Computed values

According to DFT-r2SCAN, RbLi4Ag3F12 [Im-3] has an energy above hull of 11 meV/atom, a cohesive energy of 3.54 eV/atom, a states at Fermi level of 0.76 per eV per atom, an unenhanced Sommerfeld coefficient of 36.0 mJ/(mol K²) and a density of 4.79 g/cm³.
At the DFT-r2SCAN level, Al3Cu3Ti2 [Pmmm] shows an energy above hull of 99 meV/atom, a cohesive energy of 4.25 eV/atom, a states at Fermi level of 0.65 per eV per atom, an unenhanced Sommerfeld coefficient of 12.24 mJ/(mol K²) and a density of 5.40 g/cm³.
At the DFT-r2SCAN level, MnNa4S8Y3 [R-3m] shows an energy above hull of 48 meV/atom, a cohesive energy of 4.57 eV/atom, a states at Fermi level of 0.16 per eV per atom, an unenhanced Sommerfeld coefficient of 6.1 mJ/(mol K²) and a density of 3.20 g/cm³.
According to DFT-r2SCAN, Eu2O7Pt2 pyrochlore has an energy above hull of 0.0 meV/atom, a cohesive energy of 5.15 eV/atom, a states at Fermi level of 0.46 per eV per atom, an unenhanced Sommerfeld coefficient of 12.0 mJ/(mol K²), a density of 9.79 g/cm³ and a formation energy with spin-orbit coupling of -1.939 eV/atom.
At the DFT-r2SCAN level, CuNiZn [C2/c] shows an energy above hull of 54 meV/atom, a cohesive energy of 3.45 eV/atom, a states at Fermi level of 0.39 per eV per atom, an unenhanced Sommerfeld coefficient of 2.76 mJ/(mol K²) and a density of 8.96 g/cm³.
According to DFT-r2SCAN, As2Bi2MnNi7 [I4/mmm] has an energy above hull of 96 meV/atom, a cohesive energy of 3.94 eV/atom, a states at Fermi level of 0.50 per eV per atom, an unenhanced Sommerfeld coefficient of 14.0 mJ/(mol K²), a density of 9.07 g/cm³ and a formation energy with spin-orbit coupling of -0.082 eV/atom.
At the r2SCAN+U+rVV10 level, Cl12Fe3K [R3c] shows an energy above hull of 171 meV/atom, a states at Fermi level of 0.35 per eV per atom, an unenhanced Sommerfeld coefficient of 13.3 mJ/(mol K²) and a density of 2.02 g/cm³.
At the DFT-r2SCAN level, Al2Cu2Hf2NiRh [P-4m2] shows an energy above hull of 45 meV/atom, a cohesive energy of 5.31 eV/atom, a states at Fermi level of 0.54 per eV per atom, an unenhanced Sommerfeld coefficient of 10.16 mJ/(mol K²), a density of 9.90 g/cm³ and a formation energy with spin-orbit coupling of -0.588 eV/atom.